Computed values

When In2AlGaSe6 in P1 (at 6 GPa) is calculated with r2SCAN, the wavenumber of the lowest-lying optical phonon at the Brillouin zone centre (negative if imaginary) is 46.56 cm⁻¹, the average high-frequency dielectric constant is 7.288 and the isotropically averaged refractive index n(λ → ∞) is 2.700.
When Tc2FeB2 in P4/mbm, No. 127 is calculated with r2SCAN, the cell volume per atom is 10.1 Å^3/atom.
We ran PBEsol on BaCaAu2Ag2 in P-3m1 and found that its wavenumber of the lowest-lying optical phonon at the Brillouin zone centre (negative if imaginary) is 48.87 cm⁻¹, its ρph(300 K) in the ab plane is 11.25 micro-ohm cm, its e-ph resistivity at 300 K (I ∥ c) is 35.92 micro-ohm cm, its λep is 0.216 and its electron mean free path (EMFP) at 300 K is 15.16 nm.
When Y3Zn9In2 in Immm, No. 71 is calculated with r2SCAN, the perceptual lightness L* is 80, the redness (a*) is 0.00, the b* value is 3 and the CIELAB chroma C* is 3.
When N on Al's site in Al5C3N in P63mc (site 2b at 1/3 2/3 0.89, in the growth that favours it most) is calculated with r²SCAN with HSE06 band edges (remark: further charges may be stable), the E_form (EF at midgap) is 5.08 eV.
We ran r²SCAN+rVV10 on Pt3AlO8 in R-3m, No. 166 and found that its Pt 5d partial density of states at the Fermi level per eV per Pt atom is 0.50, its Al 3p partial density of states at the Fermi level per eV per Al atom is 0.026 and its O 2p partial density of states at the Fermi level per eV per O atom is 0.26.
When TaWO5 in C2/c is calculated with GW (G0W0@r²SCAN), the Z(VBM) is 0.75 and the quasiparticle weight at the conduction band minimum is 0.78.
We ran optPBE-vdW on BrI in Cmcm, No. 63 (remark: doubtful: it relaxed to a cell whose proportions differ from the given one's by over 8%) and found that its cell volume per atom is 39.3 Å^3/atom.